trigonal KCaUCl6 (potassium calcium uranium chloride) (P-31c, No. 163) was studied in r2SCAN+U, where its sizes of spin moments (with spin-orbit coupling, U) equals 2.61 μB and its net spin moment (with spin-orbit coupling) equals 2.90 μB per formula unit.
Within r2SCAN, tetragonal Ce2Ni3AuSn4 intermetallic (P-4m2, No. 115) is found to have a sizes of spin moments (with spin-orbit coupling, Ce) of 0.98 μB.
hexagonal Ba2BiRuO6 (barium bismuth ruthenium oxide) (P63/mmc, No. 194) was studied in r2SCAN, where its sizes of spin moments (with spin-orbit coupling, Ru) equals 1.39 μB.